According to MACE-MPA-0 (machine-learned potential), MgSn2Te3 (P-3m1) has a bulk modulus B of 40 GPa.

At the r2SCAN level, FeCoB (Fmmm) shows a real part of the dielectric function at 633 nm of -2.3 and an imaginary part of the dielectric constant at a wavelength of 633 nm of 21.

At the r2SCAN level, IrPd2Bi4 (C2/m) shows a number of electrons in occupied 5d states per Ir atom of 8.2, a DOS-weighted average of E − EF over occupied Ir 5d states of -2.69 eV, a number of electrons in occupied 4d states per Pd atom of 9.3, a DOS-weighted average of E − EF over occupied Pd 4d states of -3.26 eV, a number of electrons in occupied 6s states per Bi atom of 1.8 and a DOS-weighted average of E − EF over occupied Bi 6s states of -11.15 eV.

According to r²SCAN+U, Ba2Fe2Ti4O13 (C2/m) has an average Bader volume of Ba of 23.6 Å^3, an average Bader volume of Fe of 7.6 Å^3, an average Bader volume of Ti of 7.0 Å^3 and an average Bader volume of O of 13.6 Å^3.